Calculated properties

When PdGeBi [C2/m] is calculated with r2SCAN, the cell volume V (12 atoms) is 268.6 Å³ and the volume per atom is 22.39 Å³. We ran r2SCAN on K<sub>8</sub>Zn<sub>4</sub>Ge<sub>4</sub>O<sub>15</sub>(O<sub>2</sub>) [P2<sub>1</sub>] and found that its unit-cell volume is 999.2 Å³, its number of formula units Z is 2 and its volume per atom is 15.14 Å³. We ran PBE+D3 on gallium(III) antimonide (GaSb) and found that its conventional cell volume (Z = 4) is 238.0 Å³ and its volume per atom is 29.75 Å³. When ZnBeGe<sub>2</sub>N<sub>4</sub> [I-4] is calculated with HSE06, the unit cell volume is 163.5 Å³ and the number of atoms in the cell is 16.